pyrochlore Sn2Bi2O7 (space group Fd-3m) was studied in DFT (PBEsol), where its cell volume per atom equals 13.6 Å3/atom. tetragonal Ga2Cu2Zr (space group I4/mmm) was studied in DFT (r2SCAN), where its Zr-site V_zz equals 4.65 ×10²¹ V/m², its (V_xx − V_yy)/V_zz at the Zr site equals 0.00, its Zr quadrupolar coupling constant C_Q (absolute value) equals 19.8 MHz, its position of the highest-frequency peak in the zirconium NQR spectrum equals 5.94 MHz, its Cu-site V_zz equals -0.08 ×10²¹ V/m² and its (V_xx − V_yy)/V_zz at the Cu site equals 0.00. Within hybrid DFT (HSE06), Sr3TiTaO7 (space group Imm2) is found to have a theoretical energy band gap of 0.00 eV. In0.125Ga0.875N/Al0.25Ga0.75N on GaN(10−10) was studied in HSE06+SOC, where its conduction band offset E_c(Al0.25Ga0.75N) − E_c(In0.125Ga0.875N) equals 0.544 eV, its theoretical energy gap of In0.125Ga0.875N equals 2.77 eV and its theoretical energy gap of Al0.25Ga0.75N equals 3.62 eV. Within DFT (r2SCAN), orthorhombic Zr2K2O5 (space group Pnna) is found to have a bulk modulus B of 89 GPa. hexagonal Cr3Ta2Ge (space group P63/mmc) was studied in DFT (r2SCAN), where its stiffness coefficient c11 equals 436 GPa, its stiffness coefficient c12 equals 157 GPa, its stiffness coefficient c13 equals 142 GPa, its stiffness coefficient c33 equals 459 GPa and its stiffness coefficient c44 equals 125 GPa. monoclinic Al7Cu5Zr (space group C2) was studied in r²SCAN+SOC, where its electronic DOS in a window of about ±0.4 eV centered on the Fermi energy equals 0.244 states/eV per atom. Within DFT (r2SCAN), orthorhombic LiGe2N3 (space group Cmc21) is found to have a stiffness coefficient c44 of 102 GPa, a stiffness coefficient c55 of 80.4 GPa and a stiffness coefficient c66 of 82.1 GPa. Within DFT (PBEsol), an Al dopant on a Ga site (AlGa) in cubic GaIn2NaF6 (space group Fm-3m) (sublattice concentration 1/4) is found to have a theoretical maximum gap around the Fermi energy of 3.047 eV and a theoretical gap between the highest occupied and lowest unoccupied levels of 3.047 eV. Within DFT (r2SCAN), monoclinic TmSm2Li3Se6 (space group C2/m) is found to have a cell volume per atom of 23.6 Å3/atom. Within DFT (r2SCAN), hexagonal Al (space group P63/mmc) is found to have a G-modulus of 41 GPa and an elastic modulus of 108 GPa. When Al (Fm-3m) is measured, the shear modulus is 26.2 GPa (high purity, annealed) and the Young's modulus is 72 GPa (pure, soft). Within DFT (r2SCAN), Ba5Zn4Al (space group P4/mmm) is found to have an optical dielectric constant (real part, 633 nm) of -4.5 and an Im(ε) at 633 nm of 14. Within DFT (r2SCAN), trigonal Pd3Rh2Fe4 (space group P-3m1) is found to have a bulk modulus B of 190 GPa. Within DFT (LDA), orthorhombic CN2OS2 (space group P212121) is found to have a theoretical E_g^dir of 2.404 eV. half-Heusler BiCoZr was studied in r²SCAN with HSE06 band edges, where its p-type pinning energy E_pin(p) − E_VBM equals -0.02 eV and its n-type Fermi-level limit below the conduction band edge equals -0.33 eV. O on C's site next to S on C's site in C (space group Fd-3m) was studied in hybrid DFT (HSE06) (remark: O_C–S_C(-2) has rearranged away from the named sites), where its complex binding energy (Fermi energy at the conduction band edge, positive if bound) equals 5.90 eV.